crystal & functional & remark & result \\
\hline
Fd-3m bismuth stannate (110) covered by C2221 barium metaniobate (010) & r2SCAN+rVV10 & - & ideal work of separation (W_sep) 1.09 J m-2; shortest distance across the interface 2.02 angstrom; interface dipole -0.27 eV \\
Pna21 magnesium germanium nitride (010) covered by Pca21 zirconia(210) & r2SCAN+rVV10 & - & ideal work of separation (W_sep) 1.85 J m-2; shortest distance across the interface 1.84 angstrom; interface dipole -0.48 eV \\
Im-3m Li(100) on P4/nmm HfSiS(001) & r2SCAN+rVV10 & - & ideal work of separation (W_sep) 1.12 J m-2; shortest distance across the interface 2.45 angstrom; contact potential -1.70 eV \\
I41/a calcium tungstate (101) covered by P42/mnm tantalum dioxide (100) & r2SCAN+rVV10 & this method failed a lab check: work of separation & ideal work of separation (W_sep) 1.13 J m-2 \\
polar orthorhombic hafnia-type hafnium oxide (110) with a gold(111) overlayer & r2SCAN+rVV10 & this method failed a lab check: a work of adhesion's change between two substrates & separation work 1.04 J m-2; min(W_sep, 2γ_metal) 1.04 J m-2; contact angle θ 98 degrees \\
R-3m GST124(0001) covered by P63/mmc titanium(0001) & r2SCAN+rVV10 & this method failed a lab check: work of separation & ideal work of separation (W_sep) 2.29 J m-2 \\
R-3m Bi(0001) on P6/mmm TiB2(0001) & r2SCAN+rVV10 & - & ideal work of separation (W_sep) 2.19 J m-2; shortest distance across the interface 2.77 angstrom; contact potential -0.74 eV \\
Pm-3m NiAl(110) on Im-3m Ta(110) & r2SCAN+rVV10 & - & ideal work of separation (W_sep) 4.33 J m-2; shortest distance across the interface 2.66 angstrom; contact potential -0.08 eV \\
R-3m B6P(10-11) on P-4m2 InGaAs2(112) [zincblende (110)] & r2SCAN+rVV10 & - & ideal work of separation (W_sep) 2.19 J m-2; shortest distance across the interface 2.11 angstrom; interface dipole 1.04 eV \\
R-3m Ba2NF(10-14) covered by Fd-3m zinc chromite (100) & r2SCAN+rVV10 & - & ideal work of separation (W_sep) 2.02 J m-2; shortest distance across the interface 1.75 angstrom; interface dipole 3.73 eV \\
Fm-3m Co2MnSi(111) covered by Fm-3m cobalt(111) & r2SCAN+rVV10 & - & ideal work of separation (W_sep) 4.41 J m-2; shortest distance across the interface 2.18 angstrom; contact potential 1.01 eV \\
P42/mnm IrO2(100) on Pm-3m Sr3BiN(110) & r2SCAN+rVV10 & this method failed a lab check: work of separation & ideal work of separation (W_sep) 1.76 J m-2 \\
Rh(111) on MgTiO3(0001) (ilmenite structure) & r2SCAN+rVV10 & this method failed a lab check: a work of adhesion's change between two substrates & separation work 1.02 J m-2; min(W_sep, 2γ_metal) 1.02 J m-2; contact angle θ 128 degrees \\
P43212 copper(I) sulfide (101) covered by P-6m2 tungsten carbide (10-10) & r2SCAN+rVV10 & this method failed a lab check: work of separation & ideal work of separation (W_sep) 1.79 J m-2 \\
Pm-3m TbMg(100) on Pm-3m SrTiO3(100) & r2SCAN+rVV10 & this method failed a lab check: work of separation & ideal work of separation (W_sep) 3.94 J m-2 \\
zinc gallate (001) with a hafnium(0001) overlayer & r2SCAN+rVV10 & the interface didn't stay intact; this method failed its lab check & separation work 3.00 J m-2; min(W_sep, 2γ_metal) 3.00 J m-2; contact angle θ 67 degrees \\
Ibam Ba2ZnBi2(010) covered by P21 HZO(001) [ferroelectric hafnia (100)] & r2SCAN+rVV10 & - & ideal work of separation (W_sep) 0.85 J m-2; shortest distance across the interface 2.76 angstrom; interface dipole 1.29 eV \\
R-3m PtCoO2(0001) on R-3c Al2O3(0001) & r2SCAN+rVV10 & this method failed a lab check: work of separation & ideal work of separation (W_sep) 2.26 J m-2 \\
Pnna tin tungstate (010) covered by R-3m Ba3As2O8(0001) & r2SCAN+rVV10 & - & ideal work of separation (W_sep) 0.528 J m-2; shortest distance across the interface 2.17 angstrom; interface dipole -1.28 eV \\
R-3m bismuth telluride (0001) covered by Pnma germanium selenide (100) & r2SCAN+rVV10 & - & ideal work of separation (W_sep) 0.33 J m-2; shortest distance across the interface 3.34 angstrom \\
P-3m1 hafnium disulfide (0001) covered by P63/mmc hafnium(0001) & r2SCAN+rVV10 & this method failed a lab check: work of separation & ideal work of separation (W_sep) 1.93 J m-2 \\
P63/mmc tungsten diselenide (0001) covered by I4/mmm VNi3(112) & r2SCAN+rVV10 & this method failed a lab check: work of separation & ideal work of separation (W_sep) 1.12 J m-2 \\
Sn-terminated titanium tin carbide (0001) with a CuZn(110) overlayer & r2SCAN+rVV10 & - & separation work 1.92 J m-2; min(W_sep, 2γ_metal) 1.92 J m-2; contact angle θ 79.0 degrees; interlayer distance at the interface 2.48 angstrom \\
Pm-3m HoHg(110) covered by I41/amd tin(100) & r2SCAN+rVV10 & - & ideal work of separation (W_sep) 1.84 J m-2; shortest distance across the interface 3.06 angstrom; contact potential 0.323 eV \\